Simulation summary

## Ca5AlSi2 (I4/mcm)
r2SCAN results
cell volume V: 911.0 Å³
number of atoms in the cell: 32
volume per atom: 28.47 Å³